Q: What does r2SCAN give for KAu (potassium auride) in Pm-3m?
A: The interband absorption onset energy is 1.95 eV, the solar absorptance at zero transmittance is 71 %, the visible light transmittance of a 10 nm film is 52 % and the mean interband ε″ (800–2500 nm) is 0.00.